Simulation summary

Compound, Space group, Method, Result
Zr2Si, I4/mcm, r2SCAN with the coupling to phonons, "r2SCAN electronic specific heat coefficient γ, including any spin-orbit correction 3.74 mJ/(mol K²)"
PaRu2Ga, "P4/mmm, No. 123", "Eliashberg theory (on r2SCAN's linear response, with PBEsol's spin-orbit correction)", "r2SCAN electronic specific heat coefficient γ, including any spin-orbit correction 2.51 mJ/(mol K²); anisotropic Eliashberg Tc (r2SCAN, with any spin-orbit correction) 0.0 K; electron-phonon coupling constant 0.20; superconducting critical temperature Tc (isotropic Migdal–Eliashberg, r2SCAN, with any spin–orbit coupling correction) 0.0 K; λep⟨(ħω)²⟩ in r²SCAN, including any correction for spin–orbit coupling 50 meV²; ωln 12.5 meV"
Y3Pd2, "R-3, No. 148", r2SCAN with the coupling to phonons, "r2SCAN electronic specific heat coefficient γ, including any spin-orbit correction 19.93 mJ/(mol K²)"
LaPtSi2, "Cmcm, No. 63", "Eliashberg theory (on r2SCAN's linear response, with PBEsol's spin-orbit correction)", "r2SCAN electronic specific heat coefficient γ, including any spin-orbit correction 4.08 mJ/(mol K²); anisotropic Eliashberg Tc (r2SCAN, with any spin-orbit correction) 0.2 K; electron-phonon coupling constant 0.365; superconducting critical temperature Tc (isotropic Migdal–Eliashberg, r2SCAN, with any spin–orbit coupling correction) 0.2 K; clean-limit London penetration depth (r2SCAN, with any spin-orbit correction) 54 nm; r2SCAN superconducting coherence length in the clean limit, including any spin-orbit correction 4095 nm"
MgHf3N, "Cmcm, No. 63", "Eliashberg theory (on r2SCAN's linear response, with PBEsol's spin-orbit correction)", "r2SCAN electronic specific heat coefficient γ, including any spin-orbit correction 8.24 mJ/(mol K²); anisotropic Eliashberg Tc (r2SCAN, with any spin-orbit correction) 0.3 K; electron-phonon coupling constant 0.38; superconducting critical temperature Tc (isotropic Migdal–Eliashberg, r2SCAN, with any spin–orbit coupling correction) 0.2 K; clean-limit London penetration depth (r2SCAN, with any spin-orbit correction) 76 nm; r2SCAN superconducting coherence length in the clean limit, including any spin-orbit correction 1764 nm"